Y2Au3ZnAl4 intermetallic (No. 115) by DFT (r2SCAN) -> imaginary part of the interband dielectric function at 0.5 eV 55, imaginary part of the interband dielectric function at 0.75 eV 32, imaginary part of the interband dielectric function at 1 eV 22, imaginary part of the interband dielectric function at 1.25 eV 20, imaginary part of the interband dielectric function at 1.5 eV 18, imaginary part of the interband dielectric function at 2 eV 8.8
Ti4GaSbN2 (P-6m2) by DFT (r2SCAN) -> imaginary part of the interband dielectric function at 0.5 eV 68, imaginary part of the interband dielectric function at 0.75 eV 38, imaginary part of the interband dielectric function at 1 eV 38, imaginary part of the interband dielectric function at 1.25 eV 29, imaginary part of the interband dielectric function at 1.5 eV 26, imaginary part of the interband dielectric function at 2 eV 21
BaMgTl intermetallic (No. 129) by DFT (r2SCAN) -> imaginary part of the interband dielectric function at 3 eV 13, imaginary part of the interband dielectric function at 5 eV 3.6
Y2Pt3AuGe4 (P-4m2) by DFT (r2SCAN) -> imaginary part of the interband dielectric function at 0.5 eV 39, imaginary part of the interband dielectric function at 0.75 eV 26, imaginary part of the interband dielectric function at 1 eV 24, imaginary part of the interband dielectric function at 1.25 eV 21, imaginary part of the interband dielectric function at 1.5 eV 17, imaginary part of the interband dielectric function at 2 eV 12
DyNi12B6 (dysprosium nickel boride) (No. 166) by DFT (r2SCAN) -> imaginary part of the interband dielectric function at 0.5 eV 89, imaginary part of the interband dielectric function at 0.75 eV 60, imaginary part of the interband dielectric function at 1 eV 38, imaginary part of the interband dielectric function at 1.25 eV 29, imaginary part of the interband dielectric function at 1.5 eV 24, imaginary part of the interband dielectric function at 2 eV 16
Pt5Ga2Al (Pbam) by DFT (r2SCAN) -> imaginary part of the interband dielectric function at 3 eV 13, imaginary part of the interband dielectric function at 5 eV 7.6
Ti2FeAu intermetallic (No. 123) by DFT (r2SCAN) -> imaginary part of the interband dielectric function at 3 eV 16, imaginary part of the interband dielectric function at 5 eV 8.4
MgGa intermetallic (No. 123) by DFT (r2SCAN) -> imaginary part of the interband dielectric function at 3 eV 13, imaginary part of the interband dielectric function at 5 eV 2.0